Calculated properties

crystal  space group  system  method  result  experimental value
MgO  Fm-3m  (100) surface  DFT-r2SCAN  surface energy 1.09 J/m²  surface energy 1.2 J/m² (periclase, single crystal, (100) face, 298 K, cleavage)
C12H12F5NO4Ti  P-1  -  r2SCAN+rVV10  mean Bader basin volume (N) 8.4 Å³; mean Bader basin volume (H) 6.1 Å³; mean Bader basin volume (Ti) 7.6 Å³; mean Bader basin volume (C) 7.9 Å³; mean Bader basin volume (O) 14.2 Å³; mean Bader basin volume (F) 14.9 Å³  -